DFT results

- Sc3Mn2Pd (P4/mmm): BLYP (remark: another spin order may be lower) magnetic moment 4.46 μB/formula unit
- Ti8C (titanium carbide) (Fm-3m): r2SCAN magnetic moment 0.00 μB per formula unit
- GdYIr3Ga (R3m): r2SCAN+SOC total magnetic moment per formula unit 7.11 μB
- Nd1 O1 Si1 (C2/m): r2SCAN (remark: not the ground state) total magnetic moment per formula unit 0.00 μB
- Sc2Nb2VIn intermetallic (P4/mmm): PBEsol magnetic moment 0.00 μB/formula unit
- CsCrTe2 (cesium chromium telluride) (C2/m): rMS-RPBEl (remark: another spin order may be lower) magnetic moment per formula unit 3.0 μB
- FeRhF6 (R-3): r2SCAN total magnetic moment 5.00 μB/formula unit
- Mg2GdAg (I4/mmm): TASK total spin moment per formula unit 0.00 μB
- Zn6SnO8 (zinc tin oxide) (Fm-3m): r2SCAN magnetic moment 0.00 μB per formula unit
- BiOI (P4/nmm): HSE06 total moment μ_tot 0.00 μB per formula unit
- Fe4Pt5Ni (P4/mmm): PBEsol magnetic moment 13.69 μB/formula unit
- S3 Se1 Zn4 (Pmn21): r2SCAN+rVV10 magnetic moment per formula unit 0.00 μB